Calculated properties

| compound | symmetry | case | functional | remark | result |
|---|---|---|---|---|---|
| Ba2ScAlTe5 | No. 36 | at T = 600 K | r2SCAN+rVV10 | - | phononic part of the thermal conductivity 0.72 W m-1 K-1; lattice thermal conductivity κl in the absence of isotopic disorder 0.73 W m-1 K-1; lattice thermal conductivity κL for 100 nm grains 0.64 W m-1 K-1; lattice contribution to the thermal diffusivity 0.61 mm²/s; isochoric heat capacity per unit volume 1.19 MJ/(m³ K); heat-capacity-weighted anharmonic phonon linewidth as a percentage of frequency 3.9 |
| HgCd2S3 | No. 9 | at T = 300 K | r2SCAN+rVV10 | - | lattice thermal conductivity (κl) along [100] 1.0 W m-1 K-1; κph ∥ b 0.79 W m-1 K-1; κph ∥ c 1.0 W m-1 K-1 |
| marcasite LiO2 | Pnnm | at 300 K | r2SCAN | - | lattice thermal conductivity (κl) along [100] 5.2 W m-1 K-1; κph ∥ b 6.8 W m-1 K-1; κph ∥ c 3.7 W m-1 K-1 |
| MnSc2O4 | No. 227 | at T = 600 K | r2SCAN+U | - | phononic part of the thermal conductivity 8.1 W m-1 K-1; lattice thermal conductivity κl in the absence of isotopic disorder 8.1 W m-1 K-1; lattice thermal conductivity κL for 100 nm grains 5.3 W m-1 K-1; lattice contribution to the thermal diffusivity 2.6 mm²/s; isochoric heat capacity per unit volume 3.14 MJ/(m³ K); heat-capacity-weighted anharmonic phonon linewidth as a percentage of frequency 3.2 |
| β-vanadyl phosphate | - | at T = 600 K | r2SCAN | - | phononic part of the thermal conductivity 2.9 W m-1 K-1; lattice thermal conductivity κl in the absence of isotopic disorder 2.9 W m-1 K-1; lattice thermal conductivity κL for 100 nm grains 2.6 W m-1 K-1; lattice contribution to the thermal diffusivity 0.97 mm²/s; isochoric heat capacity per unit volume 2.99 MJ/(m³ K); heat-capacity-weighted anharmonic phonon linewidth as a percentage of frequency 4.0 |
| BiFeSbO6 | No. 149 | at T = 600 K | r2SCAN+U | metallic, and in good metals electrons carry most of the heat; the lattice part leaves out scattering by electrons, so may be too high | phononic part of the thermal conductivity 2.6 W m-1 K-1; lattice thermal conductivity κl in the absence of isotopic disorder 2.6 W m-1 K-1; lattice thermal conductivity κL for 100 nm grains 2.2 W m-1 K-1; lattice contribution to the thermal diffusivity 0.85 mm²/s; isochoric heat capacity per unit volume 3.10 MJ/(m³ K); heat-capacity-weighted anharmonic phonon linewidth as a percentage of frequency 4.3 |
| AgCd2GaSe4 | No. 121 | at T = 300 K | r2SCAN+rVV10 | - | lattice thermal conductivity (κl) along [100] 1.6 W m-1 K-1; κph ∥ b 1.6 W m-1 K-1; κph ∥ c 1.6 W m-1 K-1 |
| patronite VS4 | C2/c | at 300 K | r2SCAN+rVV10 | - | phononic part of the thermal conductivity 6.8 W m-1 K-1; lattice thermal conductivity κl in the absence of isotopic disorder 6.8 W m-1 K-1; lattice thermal conductivity κL for 100 nm grains 4.7 W m-1 K-1; lattice contribution to the thermal diffusivity 4.1 mm²/s; isochoric heat capacity per unit volume 1.68 MJ/(m³ K); heat-capacity-weighted anharmonic phonon linewidth as a percentage of frequency 1.1 |
| double perovskite Y2NiRuO6 | - | at T = 300 K | r2SCAN+U | - | lattice thermal conductivity (κl) along [100] 5.9 W m-1 K-1; κph ∥ b 7.0 W m-1 K-1; κph ∥ c 6.3 W m-1 K-1 |
| SrSnSiO5 | No. 15 | at T = 300 K | r2SCAN | - | lattice thermal conductivity (κl) along [100] 3.1 W m-1 K-1; κph ∥ b 2.7 W m-1 K-1; κph ∥ c 2.3 W m-1 K-1 |
| MnHfSe4 | No. 10 | at T = 600 K | r2SCAN+rVV10 | - | lattice thermal conductivity (κl) along [100] 2.5 W m-1 K-1; κph ∥ b 4.2 W m-1 K-1; κph ∥ c 0.58 W m-1 K-1 |
| CaAl2SiN4 | No. 31 | at T = 300 K | r2SCAN | - | phononic part of the thermal conductivity 32 W m-1 K-1; lattice thermal conductivity κl in the absence of isotopic disorder 33 W m-1 K-1; lattice thermal conductivity κL for 100 nm grains 14 W m-1 K-1; lattice contribution to the thermal diffusivity 14 mm²/s; isochoric heat capacity per unit volume 2.30 MJ/(m³ K); heat-capacity-weighted anharmonic phonon linewidth as a percentage of frequency 0.52 |
| alpha-zinc pyrovanadate | - | at T = 300 K | r2SCAN | - | lattice thermal conductivity (κl) along [100] 2.3 W m-1 K-1; κph ∥ b 2.1 W m-1 K-1; κph ∥ c 2.5 W m-1 K-1 |
| KCoO2 | No. 129 | at T = 600 K | r2SCAN+U | - | lattice thermal conductivity (κl) along [100] 4.8 W m-1 K-1; κph ∥ b 4.8 W m-1 K-1; κph ∥ c 2.6 W m-1 K-1 |
| Sr2SiTe2Se2 | No. 11 | at T = 300 K | r2SCAN+rVV10 | - | phononic part of the thermal conductivity 0.60 W m-1 K-1; lattice thermal conductivity κl in the absence of isotopic disorder 0.61 W m-1 K-1; lattice thermal conductivity κL for 100 nm grains 0.53 W m-1 K-1; lattice contribution to the thermal diffusivity 0.46 mm²/s; isochoric heat capacity per unit volume 1.30 MJ/(m³ K); heat-capacity-weighted anharmonic phonon linewidth as a percentage of frequency 5.6 |
| Ca3EuBr8 | No. 166 | at T = 300 K | r2SCAN+rVV10 | - | lattice thermal conductivity (κl) along [100] 2.0 W m-1 K-1; κph ∥ b 2.0 W m-1 K-1 |